Calculated properties

According to DFT (r2SCAN), V4O5(AsO4)2 (P1) has an elastic constant (C24) of 14.7 GPa, an elastic constant (C25) of -7.1 GPa, an elastic constant (C26) of -16.3 GPa, an elastic constant (C34) of 13.0 GPa, an elastic constant (C35) of -10.1 GPa and an elastic constant (C36) of 3.4 GPa.
According to r²SCAN+rVV10, monoclinic La6As5P (C2/m, monoclinic) has an elastic constant (C11) of 130 GPa, an elastic constant (C12) of 38.1 GPa, an elastic constant (C13) of 50.6 GPa, an elastic constant (C22) of 130 GPa, an elastic constant (C23) of 50.7 GPa and an elastic constant (C33) of 117 GPa.
At the r²SCAN+rVV10 level, orthorhombic Ca6RhPt intermetallic (Amm2, orthorhombic) shows an elastic constant (C44) of 20.4 GPa, an elastic constant (C55) of 14.7 GPa and an elastic constant (C66) of 25.5 GPa.
According to r²SCAN+rVV10, α-Bi2O2(SeO3) (Aem2, orthorhombic) has an elastic constant (C44) of 34.2 GPa, an elastic constant (C55) of 23.8 GPa and an elastic constant (C66) of 15.9 GPa.
At the DFT (r2SCAN) level, Sc3Pd2Ga4 (C2/m) shows an elastic constant (C44) of 56.8 GPa, an elastic constant (C55) of 72.3 GPa, an elastic constant (C66) of 61.1 GPa, an elastic constant (C15) of -14.5 GPa, an elastic constant (C25) of -22.5 GPa and an elastic constant (C35) of -11.6 GPa.
According to r²SCAN+rVV10, orthorhombic lanthanum gallium arsenide (La2GaAs) (Cmcm, orthorhombic) has an elastic constant (C11) of 109 GPa, an elastic constant (C12) of 43.4 GPa, an elastic constant (C13) of 47.5 GPa, an elastic constant (C22) of 84.7 GPa, an elastic constant (C23) of 32.9 GPa and an elastic constant (C33) of 111 GPa.
At the DFT (r2SCAN) level, hexagonal Y3CuGeS7 (P6_3, hexagonal) shows an elastic constant (C11) of 130 GPa, an elastic constant (C12) of 41.8 GPa, an elastic constant (C13) of 54.4 GPa, an elastic constant (C33) of 64.1 GPa and an elastic constant (C44) of 40.0 GPa.
At the DFT (r2SCAN) level, α-Li3AlH6 shows an elastic constant (C15) of 11.1 GPa.
At the DFT (r2SCAN) level, IrSbSe (Pca21) shows an elastic constant (C11) of 293 GPa, an elastic constant (C12) of 66.4 GPa, an elastic constant (C13) of 67.0 GPa, an elastic constant (C22) of 297 GPa, an elastic constant (C23) of 66.4 GPa and an elastic constant (C33) of 293 GPa.
At the DFT (r2SCAN) level, trigonal Y2Pd3PtAl2 intermetallic (P3m1, trigonal) shows an elastic constant (C11) of 183 GPa, an elastic constant (C12) of 106 GPa, an elastic constant (C13) of 81.9 GPa, an elastic constant (C33) of 159 GPa, an elastic constant (C44) of 41.4 GPa and an elastic constant (C14) of 0.5 GPa.
According to DFT (r2SCAN), La3Y5O12 (P1) has an elastic constant (C11) of 208 GPa, an elastic constant (C12) of 96.3 GPa, an elastic constant (C13) of 95.8 GPa, an elastic constant (C22) of 207 GPa, an elastic constant (C23) of 98.6 GPa and an elastic constant (C33) of 212 GPa.
At the r²SCAN+U level, KMn2O4 (P-1) shows an elastic constant (C11) of 210 GPa, an elastic constant (C12) of 77.4 GPa, an elastic constant (C13) of 23.8 GPa, an elastic constant (C22) of 216 GPa, an elastic constant (C23) of 30.6 GPa and an elastic constant (C33) of 121 GPa.
At the DFT (r2SCAN) level, cubic MgTiRhAl intermetallic (F-43m, cubic) shows an elastic constant (C11) of 187 GPa, an elastic constant (C12) of 118 GPa and an elastic constant (C44) of 106 GPa.
According to DFT (r2SCAN), rhombohedral Sc4Ni2RhGa intermetallic (R-3m, rhombohedral) has an elastic constant (C11) of 184 GPa, an elastic constant (C12) of 82.6 GPa, an elastic constant (C13) of 72.2 GPa, an elastic constant (C33) of 192 GPa, an elastic constant (C44) of 49.0 GPa and an elastic constant (C14) of -8.1 GPa.
At the DFT (r2SCAN) level, triclinic Y2MoO4(SeO3)2 (P-1, triclinic) shows an elastic constant (C44) of 47.7 GPa, an elastic constant (C55) of 52.6 GPa, an elastic constant (C66) of 54.6 GPa, an elastic constant (C14) of -1.9 GPa, an elastic constant (C15) of -4.7 GPa and an elastic constant (C16) of 12.9 GPa.
At the r²SCAN+rVV10 level, monoclinic Y4GeSbSe2 (P2/m, monoclinic) shows an elastic constant (C46) of 18.9 GPa.
At the DFT (r2SCAN) level, orthorhombic barium magnesium silicide (Ba3Mg4Si4) (Immm, orthorhombic) shows an elastic constant (C11) of 88.4 GPa, an elastic constant (C12) of 29.6 GPa, an elastic constant (C13) of 24.1 GPa, an elastic constant (C22) of 83.9 GPa, an elastic constant (C23) of 13.4 GPa and an elastic constant (C33) of 107 GPa.
According to DFT (r2SCAN), Zr2AgIn (I4/mmm) has an elastic constant (C11) of 133 GPa, an elastic constant (C12) of 70.7 GPa, an elastic constant (C13) of 83.0 GPa, an elastic constant (C33) of 147 GPa, an elastic constant (C44) of 79.3 GPa and an elastic constant (C66) of 45.4 GPa.
According to r²SCAN+U, Bi4CoFe3O12 (P1) has an elastic constant (C11) of 167 GPa, an elastic constant (C12) of 71.4 GPa, an elastic constant (C13) of 64.0 GPa, an elastic constant (C22) of 209 GPa, an elastic constant (C23) of 84.6 GPa and an elastic constant (C33) of 230 GPa.
At the r²SCAN+rVV10 level, botallackite (Cu2(OH)3Cl) shows an elastic constant (C46) of 1.1 GPa.
At the DFT (r2SCAN) level, cubic Cd4Al6O12Se (I-43m, cubic) shows an elastic constant (C11) of 142 GPa, an elastic constant (C12) of 90.4 GPa and an elastic constant (C44) of 40.9 GPa.
At the r²SCAN+rVV10 level, triclinic C12H9ClFNO3 (P-1, triclinic) shows an elastic constant (C44) of 5.0 GPa, an elastic constant (C55) of 3.4 GPa, an elastic constant (C66) of 9.4 GPa, an elastic constant (C14) of -0.8 GPa, an elastic constant (C15) of 1.0 GPa and an elastic constant (C16) of -1.3 GPa.
According to DFT (r2SCAN), tetragonal barium rhodium silver germanide (BaRhAgGe) (P4/nmm, tetragonal) has an elastic constant (C11) of 93.2 GPa, an elastic constant (C12) of 46.2 GPa, an elastic constant (C13) of 36.3 GPa, an elastic constant (C33) of 69.5 GPa, an elastic constant (C44) of 10.6 GPa and an elastic constant (C66) of 49.3 GPa.
At the r²SCAN+rVV10 level, monoclinic chromium vanadium selenide (CrVSe4) (P2/m, monoclinic) shows an elastic constant (C46) of -0.3 GPa.